Y4SiSe2S [P2/m] by DFT-r2SCAN → PDOS(E_F) of yttrium 4d orbitals per eV per atom of Y 0.54, PDOS(E_F) of silicon 3p orbitals per eV per atom of Si 0.11, PDOS(E_F) of selenium 4p orbitals per eV per atom of Se 0.074, PDOS(E_F) of sulfur 3p orbitals per eV per atom of S 0.050
kesterite Ag2ZnGeS4 [I-4] by DFT-r2SCAN → average volume per atom 21 Å³/atom
Pd2PtTe6 [C2/m] by r2SCAN+rVV10 → average volume per atom 27 Å³/atom
CsK2AuO2 [Pnma] by DFT-r2SCAN → highest longitudinal-optic (LO) polar mode frequency 612 cm⁻¹
Ni8Si2P [C2/m] by DFT-r2SCAN → electronic DOS at the Fermi energy 0.37 per eV per atom
skutterudite LaPt4Ge12 by DFT-r2SCAN → stiffness coefficient c11 173 GPa, stiffness coefficient c12 90.6 GPa, stiffness coefficient c44 15.7 GPa
AgCo(SO4)2 [P-1] by r2SCAN+U → Pugh ratio (K/G) 1.75, longitudinal wave velocity 4.28 km s⁻¹, transverse speed of sound 2.44 km s⁻¹, Debye velocity 2.71 km s⁻¹, T_D 356 K, minimum lattice contribution to the thermal conductivity 0.99 W/(m K)
LiCu2P2 [I4/mmm], (102) surface by DFT-r2SCAN → workfunction 4.5 eV